Calculated properties

DFT (r2SCAN) predicts that the Te 3d core level of stannite Cu2HgSiTe4 in I-42m (reference: NiTe2, in space group 164) has a binding energy relative to the valence band maximum of 573.01 eV, a binding energy shift ΔE_B of 0.39 eV, an initial-state core-level shift of -0.34 eV and a BE shift due to core-hole screening of 0.73 eV. hybrid DFT (HSE06) predicts that the strontium 3d5/2 core state in Sr₂FeO₃Br in P4/nmm has a binding energy relative to the valence band maximum of 130.11 eV. hybrid DFT (HSE06) predicts that the tantalum 4f7/2 core state in bismuth orthotantalate in Pnna has a binding energy relative to the valence band maximum of 22.73 eV. hybrid DFT (HSE06) predicts that the V 2p3/2 core level of ZrVF6 in Fm-3m has a binding energy relative to the valence band maximum of 511.32 eV. DFT (r2SCAN) gives the Li 1s core level of Li3VO4 in Pmn21 (reference: lithium, in space group 229) a binding energy relative to the valence band maximum of 51.96 eV, a binding energy shift ΔE_B of -2.74 eV, an initial-state core-level shift of -5.20 eV and a BE shift due to core-hole screening of 2.45 eV. DFT (r2SCAN) predicts that the Ga 2p core level of delafossite CuGaO2 in R-3m (reference: gallium, in space group 64) has a binding energy relative to the valence band maximum of 1117.07 eV, a binding energy shift ΔE_B of 0.67 eV, an initial-state core-level shift of -1.25 eV and a BE shift due to core-hole screening of 1.92 eV. DFT (r2SCAN) gives the tellurium 3d core state in Ge₄TeSe₃ in R3m (reference: NiTe2, in space group 164) a binding energy relative to the valence band maximum of 572.76 eV, a binding energy shift ΔE_B of 0.14 eV, an initial-state core-level shift of -0.29 eV and a BE shift due to core-hole screening of 0.43 eV. hybrid DFT (HSE06) predicts that the Ta 4f7/2 core level of GdTaO4 in P2/c has a binding energy relative to the valence band maximum of 22.50 eV. hybrid DFT (HSE06) gives the vanadium 2p3/2 core state in alpha-zinc pyrovanadate a binding energy relative to the valence band maximum of 514.23 eV. hybrid DFT (HSE06) predicts that the oxygen 1s core state in Sr₃P₆O₆N₈ in P3̄ has a binding energy relative to the valence band maximum of 528.66 eV.